Computed values

the interface of InSb0.3125As0.6875 with Ga0.4375Al0.5625Sb grown on InSb0.3125As0.6875(001) was studied in HSE06 with spin–orbit coupling, where its conduction band lineup (Ga0.4375Al0.5625Sb measured from InSb0.3125As0.6875) equals 1.207 eV and its calculated band gap Eg of Ga0.4375Al0.5625Sb equals 1.117 eV.
β-Al0.75Ga1.25O3/β-AlGaO3 on β-Ga2O3(001) was studied in a dielectric-dependent hybrid with spin–orbit coupling, where its conduction band lineup (β-AlGaO3 measured from β-Al0.75Ga1.25O3) equals 0.261 eV, its calculated band gap Eg of β-Al0.75Ga1.25O3 equals 5.71 eV and its calculated band gap Eg of β-AlGaO3 equals 6.04 eV.
Within HSE06 with spin–orbit coupling, the interface of Ge with Ga0.875In0.125As grown on GaAs(110) (remark: this method failed a lab check: barrier for electrons) is found to have a conduction band lineup (Ga0.875In0.125As measured from Ge) of -0.103 eV.
the interface of β-Ga1.5Al0.5O3 with β-AlGaO3 grown on β-Ga2O3(001) was studied in a dielectric-dependent hybrid with spin–orbit coupling, where its conduction band lineup (β-AlGaO3 measured from β-Ga1.5Al0.5O3) equals 0.494 eV, its calculated band gap Eg of β-Ga1.5Al0.5O3 equals 5.391 eV and its calculated band gap Eg of β-AlGaO3 equals 6.044 eV.
the interface of AlN with Ga0.125Al0.875N grown on AlN(0001) was studied in HSE06 with spin–orbit coupling, where its conduction band lineup (Ga0.125Al0.875N measured from AlN) equals -0.258 eV, its calculated band gap Eg of AlN equals 5.636 eV and its calculated band gap Eg of Ga0.125Al0.875N equals 5.327 eV.
Within HSE06 with spin–orbit coupling, the interface of GaSb with In0.6875Ga0.3125As0.9375Sb0.0625 grown on In0.6875Ga0.3125As0.9375Sb0.0625(001) is found to have a conduction band lineup (In0.6875Ga0.3125As0.9375Sb0.0625 measured from GaSb) of -0.976 eV, a valence band lineup (GaSb measured from In0.6875Ga0.3125As0.9375Sb0.0625) of 0.636 eV, a calculated band gap Eg of GaSb of 0.690 eV and a calculated band gap Eg of In0.6875Ga0.3125As0.9375Sb0.0625 of 0.349 eV.
Within HSE06 with spin–orbit coupling, Zn0.5625Cd0.4375S/ZnSe on ZnSe(001) is found to have a conduction band lineup (ZnSe measured from Zn0.5625Cd0.4375S) of 0.318 eV, a valence band lineup (Zn0.5625Cd0.4375S measured from ZnSe) of -0.596 eV, a calculated band gap Eg of Zn0.5625Cd0.4375S of 2.601 eV and a calculated band gap Eg of ZnSe of 2.323 eV.
the interface of MgTe0.875Se0.125 with CdTe grown on CdTe(001) was studied in HSE06 with spin–orbit coupling, where its conduction band lineup (CdTe measured from MgTe0.875Se0.125) equals -0.862 eV, its valence band lineup (MgTe0.875Se0.125 measured from CdTe) equals -0.638 eV, its calculated band gap Eg of MgTe0.875Se0.125 equals 2.767 eV and its calculated band gap Eg of CdTe equals 1.266 eV.
the interface of In0.125Al0.625Ga0.25As with GaSb0.0625As0.9375 grown on GaSb0.0625As0.9375(110) was studied in HSE06 with spin–orbit coupling, where its conduction band lineup (GaSb0.0625As0.9375 measured from In0.125Al0.625Ga0.25As) equals -0.368 eV, its valence band lineup (In0.125Al0.625Ga0.25As measured from GaSb0.0625As0.9375) equals -0.393 eV, its calculated band gap Eg of In0.125Al0.625Ga0.25As equals 1.868 eV and its calculated band gap Eg of GaSb0.0625As0.9375 equals 1.107 eV.
Within HSE06 with spin–orbit coupling, the interface of ZnTe0.625S0.375 with Hg0.375Mg0.625S0.8125Te0.1875 grown on InP(001) is found to have a conduction band lineup (Hg0.375Mg0.625S0.8125Te0.1875 measured from ZnTe0.625S0.375) of -0.771 eV, a valence band lineup (ZnTe0.625S0.375 measured from Hg0.375Mg0.625S0.8125Te0.1875) of 0.749 eV, a calculated band gap Eg of ZnTe0.625S0.375 of 1.85 eV and a calculated band gap Eg of Hg0.375Mg0.625S0.8125Te0.1875 of 1.83 eV.
the interface of In0.375Ga0.625As0.5Sb0.5 with Ga0.625In0.375Sb grown on GaSb(110) was studied in HSE06 with spin–orbit coupling, where its conduction band lineup (Ga0.625In0.375Sb measured from In0.375Ga0.625As0.5Sb0.5) equals 0.547 eV and its calculated band gap Eg of In0.375Ga0.625As0.5Sb0.5 equals 0.194 eV.
Within HSE06 with spin–orbit coupling, the interface of Al0.375In0.625As with In0.25Al0.6875Ga0.0625As grown on AlAs0.875Sb0.125(001) is found to have a conduction band lineup (In0.25Al0.6875Ga0.0625As measured from Al0.375In0.625As) of 0.448 eV, a valence band lineup (Al0.375In0.625As measured from In0.25Al0.6875Ga0.0625As) of 0.280 eV, a calculated band gap Eg of Al0.375In0.625As of 1.19 eV and a calculated band gap Eg of In0.25Al0.6875Ga0.0625As of 1.92 eV.
the interface of ZnSe with Zn0.375Cd0.625S0.75Se0.25 grown on GaAs(001) was studied in HSE06 with spin–orbit coupling, where its conduction band lineup (Zn0.375Cd0.625S0.75Se0.25 measured from ZnSe) equals -0.567 eV, its valence band lineup (ZnSe measured from Zn0.375Cd0.625S0.75Se0.25) equals 0.381 eV, its calculated band gap Eg of ZnSe equals 2.318 eV and its calculated band gap Eg of Zn0.375Cd0.625S0.75Se0.25 equals 2.132 eV.
Hg0.375Zn0.625S0.3125Te0.6875/In0.8125Ga0.1875P0.5Sb0.5 on GaSb(110) was studied in HSE06 with spin–orbit coupling (remark: this method failed a lab check: barrier for electrons), where its conduction band lineup (In0.8125Ga0.1875P0.5Sb0.5 measured from Hg0.375Zn0.625S0.3125Te0.6875) equals 0.056 eV.
the interface of GaAs with GaSb0.125As0.875 grown on GaAs(001) was studied in HSE06 with spin–orbit coupling, where its conduction band lineup (GaSb0.125As0.875 measured from GaAs) equals -0.033 eV, its valence band lineup (GaAs measured from GaSb0.125As0.875) equals -0.215 eV, its calculated band gap Eg of GaAs equals 1.304 eV and its calculated band gap Eg of GaSb0.125As0.875 equals 1.057 eV.
Within HSE06 with spin–orbit coupling, In0.0625Al0.875Ga0.0625N/Al0.3125Ga0.6875N on AlN(0001) is found to have a conduction band lineup (Al0.3125Ga0.6875N measured from In0.0625Al0.875Ga0.0625N) of -0.506 eV, a calculated band gap Eg of In0.0625Al0.875Ga0.0625N of 4.84 eV and a calculated band gap Eg of Al0.3125Ga0.6875N of 3.97 eV.
Within HSE06 with spin–orbit coupling, InP/In0.8125Al0.1875As0.375P0.625 on InP(001) is found to have a conduction band lineup (In0.8125Al0.1875As0.375P0.625 measured from InP) of 0.0779 eV, a valence band lineup (InP measured from In0.8125Al0.1875As0.375P0.625) of -0.0967 eV, a calculated band gap Eg of InP of 1.38 eV and a calculated band gap Eg of In0.8125Al0.1875As0.375P0.625 of 1.37 eV.
the interface of Ga0.8125Al0.1875N with Al0.8125In0.1875N grown on Ga0.8125Al0.1875N(0001) was studied in HSE06 with spin–orbit coupling, where its conduction band lineup (Al0.8125In0.1875N measured from Ga0.8125Al0.1875N) equals 0.0777 eV and its calculated band gap Eg of Ga0.8125Al0.1875N equals 3.60 eV.
Within a dielectric-dependent hybrid with spin–orbit coupling, the interface of PbHfO3 with PbSn0.75Zr0.25O3 grown on PrScO3(001) (remark: this method failed a lab check: barrier for electrons) is found to have a conduction band lineup (PbSn0.75Zr0.25O3 measured from PbHfO3) of -0.370 eV.
Within a dielectric-dependent hybrid with spin–orbit coupling, the interface of CaZrO3 with Pb0.5Ca0.5SnO3 grown on SrTiO3(001) (remark: this method failed a lab check: barrier for electrons) is found to have a conduction band lineup (Pb0.5Ca0.5SnO3 measured from CaZrO3) of -1.55 eV.
Within HSE06 with spin–orbit coupling, the interface of In0.1875Al0.8125As0.125Sb0.875 with GaSb grown on InAs(001) is found to have a conduction band lineup (GaSb measured from In0.1875Al0.8125As0.125Sb0.875) of -0.383 eV, a valence band lineup (In0.1875Al0.8125As0.125Sb0.875 measured from GaSb) of -0.379 eV, a calculated band gap Eg of In0.1875Al0.8125As0.125Sb0.875 of 1.372 eV and a calculated band gap Eg of GaSb of 0.610 eV.
Within a dielectric-dependent hybrid with spin–orbit coupling, β-AlGaO3/β-Al0.75Ga1.25O3 on β-Al0.25Ga1.75O3(001) is found to have a conduction band lineup (β-Al0.75Ga1.25O3 measured from β-AlGaO3) of -0.263 eV, a calculated band gap Eg of β-AlGaO3 of 6.114 eV and a calculated band gap Eg of β-Al0.75Ga1.25O3 of 5.806 eV.
Within HSE06 with spin–orbit coupling, InP/Hg0.5Zn0.5Se on InP(110) (remark: this method failed a lab check: barrier for electrons) is found to have a conduction band lineup (Hg0.5Zn0.5Se measured from InP) of -0.574 eV.
the interface of In0.875Al0.125As0.1875P0.8125 with Al0.0625In0.9375P grown on InP(001) was studied in HSE06 with spin–orbit coupling, where its conduction band lineup (Al0.0625In0.9375P measured from In0.875Al0.125As0.1875P0.8125) equals 0.004 eV, its valence band lineup (In0.875Al0.125As0.1875P0.8125 measured from Al0.0625In0.9375P) equals 0.072 eV, its calculated band gap Eg of In0.875Al0.125As0.1875P0.8125 equals 1.407 eV and its calculated band gap Eg of Al0.0625In0.9375P equals 1.483 eV.